{"compound": "Si₂BP", "space_group": "I4̄2d", "method": "r2SCAN meta-GGA", "theoretical band gap [eV]": 0.55}
{"compound": "LaFeIrO₆", "space_group": "P312", "method": "r2SCAN+U", "V/N [Å^3/atom]": 13.4}
{"compound": "Cmce LaOS(201)/Cmcm SnSe(010) interface", "method": "r2SCAN+rVV10 with HSE06 band edges", "valence band offset E_v(film) − E_v(substrate) [eV]": -1.02, "conduction band offset E_c(film) − E_c(substrate) [eV]": 1.00}
{"compound": "LiCaMgSiN₃", "space_group": "C2/m", "method": "Meep, on r2SCAN with the gap of HSE06", "efficiency η of a metalens zone (λ = 532 nm) [%]": 31.6}
{"compound": "Y₆ZnSi₂S₁₄", "space_group": "P3", "method": "r2SCAN + SOC", "r²SCAN bandgap including SOC [eV]": 2.50}
{"compound": "GaAl3P2As2", "space_group": "Amm2", "system": "at 4 GPa", "method": "PET-OMat-S (machine-learned potential)", "V/N [Å^3/atom]": 21.1}
{"compound": "CaHfBr₆", "space_group": "P3̄1m", "method": "r2SCAN+rVV10", "Hf quadrupolar coupling magnitude [MHz]": 295, "highest Hf NQR frequency [MHz]": 63.2, "Br-site V_zz [×10²¹ V/m²]": 14.1, "asymmetry parameter η of the Br EFG tensor": 0.93, "Br quadrupolar coupling magnitude [MHz]": 105, "highest Br NQR frequency [MHz]": 59.7}
{"compound": "La₃GaO₆", "space_group": "Cmc2₁", "system": "magnesium-for-gallium substitution (Mg_Ga)", "method": "HSE06 hybrid DFT", "trap level E_t − E_v (0/-) [eV]": 0.95, "trap depth E_c − E_t (0/-) [eV]": 4.53}
{"compound": "InSb2S4Cl", "space_group": "C2/m", "system": "Sb vacancy, site 4i at 0.45 0 0.22, in the growth that favours it most", "method": "r2SCAN+rVV10 with HSE06 band edges", "formation energy (E_F = E_g/2) [eV]": 0.75}
{"compound": "Fm3̄m CaF₂(111)/Pnma SnS(100) interface", "method": "r2SCAN+rVV10", "work of separation per unit area [J m-2]": 0.26, "d_min (film–substrate) [angstrom]": 2.84, "interface dipole potential step ΔV [eV]": -0.09}
{"compound": "Y₃ScMg₄", "space_group": "P4/mmm", "method": "r2SCAN meta-GGA", "interband imaginary permittivity ε″ at 3 eV": 8.8, "interband imaginary permittivity ε″ at 5 eV": 6.0}
{"compound": "Ag2O3", "space_group": "Fdd2", "system": "+3% uniaxial strain along [001], other dimensions held", "method": "AM05", "E_strained − E_unstrained [meV atom⁻¹]": 1.696, "uniaxial stress (tension positive) [GPa]": 1.829}